First-principles data

ordered MnIn₀.₅Ga₀.₅ (space group P4/mmm) by GGA-PBEsol -> cell volume V (4 atoms) 57.62 Å³, volume per atom 14.40 Å³
tetragonal calcium titanium oxide perovskite by r2SCAN meta-GGA -> cell volume V 223.6 Å³, number of atoms in the cell 20
Y₄O₄I₃Br (space group Cm) by HSE06+D3(BJ) -> cell volume V 526.7 Å³, number of atoms in the cell 24
RaRuCl6 (space group C2/c) by r2SCAN+rVV10 -> cell volume V (Z = 4) 893.8 Å³
jadeite (NaAlSi2O6) (space group C2/c) by r2SCAN meta-GGA -> cell volume V 402.4 Å³, number of atoms in the cell 40
AlCr₂Ta₃B₅ (space group P6₃/mmc) by GGA-PBE -> cell volume V (Z = 2) 259.8 Å³
HfSnSi₂O₈ (space group Imm2) by SevenNet-l3i5 (machine-learned potential) -> cell volume V 248.6 Å³, number of formula units Z 2
Zr2TaRu6Zn3 (space group Cmmm) by HSE12s -> cell volume V (Z = 2) 358.8 Å³
PtCoFe₂ (space group Pmmm) by SevenNet-l3i5 (machine-learned potential) -> cell volume V (Z = 1) 49.73 Å³
NiCu3 (space group P4/mmm) by GGA-PBEsol -> cell volume V (4 atoms) 44.11 Å³
Al₂PdLi (space group Fm3̄m) by WC -> cell volume V 225.0 Å³, number of formula units Z 4
SnIn₂Ni (space group P3̄m1) by r2SCAN meta-GGA -> cell volume V 86.76 Å³, number of atoms in the cell 4